First-principles data

formula  symmetry  method  remark  formation energy [eV per atom]  experiment
Hf₂B  R-3m, rhombohedral  MACE-MPA-0 (machine-learned potential)  -  -0.51  -
GaSCl  P3m1  r2SCAN+rVV10  -  -1.09  -
Tl2SrPu3O12  C2/m  DFT (r2SCAN)  -  -2.32  -
ZrTiZn₂  P4/mmm, tetragonal  DFT (r2SCAN)  -  -0.27  -
copper metagermanate (CuGeO₃)  P-1, triclinic  DFT (r2SCAN)  -  -1.34  -
scandium(III) phosphate (ScPO₄)  P2₁/c, monoclinic  DFT (PBEsol)  -  -2.66  -
Sr2Sc2Ge2O  I4/mmm  DFT (r2SCAN)  -  -1.60  -
Ta₃In  P4/nmm, tetragonal  r2SCAN+rVV10  -  0.08  -
CrSiTeO7  P-1  r2SCAN+rVV10  -  -1.95  -
Ta₄RuCo₄Ni  P4/mmm, tetragonal  DFT (r2SCAN)  doubtful: it includes the strain energy of another functional's geometry  -0.15  -
alpha-Ta2C  P-3m1  optB86b-vdW  -  -0.65  formation enthalpy -203 kJ/mol, or -0.7013 eV/atom (298 K)
Co₃AgCu₄  Cm, monoclinic  hybrid DFT (HSE06)  doubtful: it includes the strain energy of another functional's geometry  0.12  -
RbScGeBr₃Cl₃  P1, triclinic  mBEEF  -  -1.75  -
TiWN₂  P6₃/mmc, hexagonal  DFT (r2SCAN)  -  -0.97  -
Ba₂Au₂In₃  C2/m, monoclinic  DFT (r2SCAN)  -  -0.60  -
NaBaAlH₆  Pnma, orthorhombic  DFT (r2SCAN)  -  -0.41  -
ScVB₄  P6/mmm, hexagonal  DFT (r2SCAN)  -  -0.88  -
trichromium silicide (Cr₃Si)  Pm-3n, cubic  rev-vdW-DF2  -  -0.33  formation enthalpy -33.7 kcal/mol, or -0.365 eV/atom (cubic)
LiSrInO₃  P2₁/m, monoclinic  DFT (r2SCAN)  -  -2.27  -
tungsten dinitride (WN₂)  P-6m2, hexagonal  DFT (r2SCAN)  -  -0.36  -
CaMg₇Si₈O₂₄  P1, triclinic  DFT (r2SCAN)  -  -3.09  -
Mg2ZrIr3  Cmmm  DFT (r2SCAN)  -  -0.69  -
W₃Ti  Pm-3n, cubic  DFT (LDA)  -  0.07  -
TiAu₂  I4/mmm, tetragonal  RPA@r2SCAN  doubtful: it includes the strain energy of another functional's geometry  -0.44  -